At the r²SCAN level, AgCdP7 (P321) shows a net moment per formula unit of 0.00 μB.

At the r²SCAN+U level, LiMnVO4 (I2_12_12_1) shows a total spin moment of 0.00 μB per formula unit.

According to r²SCAN+rVV10, Ru3Se5F2 (P2_1/c) has a magnetic moment of 0.00 μB/formula unit.

According to r²SCAN, Ag2OF (P2_1/c) has a magnetic moment of 0.00 μB/formula unit.

According to HSE, CrIr5 (Cmmm) has a magnetic moment per formula unit of 1.11 μB.

At the r²SCAN level, Sc5MoTcC7 (Amm2) shows a net magnetic moment of 0.00 μB/formula unit.

According to r²SCAN, IrSbTe (Pca21) has a total magnetization of 0.00 μB per formula unit.

According to r²SCAN, MgCoGe (Pnma) has a magnetic moment of 0.00 μB per formula unit.

At the r²SCAN+U level, Sr3MgO4 (Pnnm) shows a M_tot per f.u. of 0.00 μB.

According to r²SCAN, URhGa2 (Cmcm) (remark: the magnetic order is undecided) has a magnetic moment of 0.00 μB per formula unit.

According to r²SCAN+rVV10, RbCu2TcBr8 (C2/m) has a net moment per formula unit of 0.00 μB.

According to r²SCAN, TaCo2Ru (P4/mmm) has a magnetic moment per formula unit of 0.00 μB.